Calculated properties

According to r2SCAN with spin–orbit coupling, Cl₂ILi₆N [C2/m] has a SOC-induced valence-band spin splitting of 0.00 meV, a valence-band spin-splitting strength α_v of 0.00 eV Å, a CB spin splitting of 0.00 meV and a conduction-band spin-splitting coefficient α of 0.00 eV Å.
At the hybrid DFT (HSE06) level, Al₄GeSiTe₂ [I4̄2m] (wavelength: 193) shows a HSE06 refractive index at 193 nm of 1.34 and a Δn at 193 nm (HSE06 bands) of 0.118.
According to DFT (r2SCAN), Al₈Pt₆Si [R3̄] has a computed energy gap of 0.00 eV.
According to DFT (r2SCAN), neutral Va_F (3-fold site) in F₅NiSc [C2/c] (28-atom cell, from the pure elements) (remark: not the ground state) has a formation enthalpy of 5.05 eV.
According to DFT (r2SCAN), Ca₈CuGa₂ [C2/m] has a reflectivity at 450 nm of 55 %, a reflectivity at 550 nm of 53 %, a reflectivity at 633 nm of 55 % and a reflectivity at 650 nm of 56 %.
According to r2SCAN+rVV10, Br₆In₂Zr [P2₁/c] has a ΔE_hull of 0.0 meV/atom, an atomization energy per atom of 3.48 eV atom⁻¹ and a ρ_calc of 4.63 g/cm^3.
According to DFT (r2SCAN), Ba₅Si₆ [Cmmm] has an average QTAIM charge of Ba of 1.10 e and an average QTAIM charge of Si of -0.92 e.
According to DFT (r2SCAN), Au₅PtZn₈ [I4̄] has a lightness in the CIE L*a*b* color space of 92, an a* value of 1, a CIE 1976 b* coordinate of 3 and a CIELAB chroma C* of 3.
At the hybrid DFT (HSE06) level, BrNdO₃Te [P4/nmm] (remark: 4f levels left out) shows a computed smallest direct gap of 1.36 eV, a computed energy gap including spin-orbit interaction of 1.04 eV and a computed direct gap E_g,dir with spin-orbit coupling included of 1.18 eV.
At the DFT (r2SCAN) level, Ag₄CaMg₂Zn [R3̄m] shows a 11 component of the elastic stiffness tensor in Voigt notation of 109 GPa, a 12 component of the elastic stiffness tensor in Voigt notation of 43.8 GPa, a 13 component of the elastic stiffness tensor in Voigt notation of 36.1 GPa, a 33 component of the elastic stiffness tensor in Voigt notation of 49.5 GPa, a 44 component of the elastic stiffness tensor in Voigt notation of 14.4 GPa and a 14 component of the elastic stiffness tensor in Voigt notation of -13.9 GPa.
According to r2SCAN with HSE06 band edges, Gd_Na in BNa₃P₂ [P2₁/c] (site 4e at 0.24 0.07 0.98, in the growth that favours it most) has a formation energy E_f of the defect with charge +1 for a Fermi level at the top of the valence band of 0.97 eV, a formation energy E_f of the defect with charge 0 for a Fermi level at the top of the valence band of 2.67 eV, a formation energy E_f of the defect with charge -1 for a Fermi level at the top of the valence band of 4.95 eV and a formation energy E_f of the defect with charge -2 for a Fermi level at the top of the valence band of 7.60 eV.
At the PBEsol+DMFT level, MnNiPd₆S₈ [P2/m] shows a largest lasting magnetic moment of any d shell in the paramagnetic regime of 4.115 μB and a highest instantaneous on-site magnetic moment of the d electrons of 4.209 μB.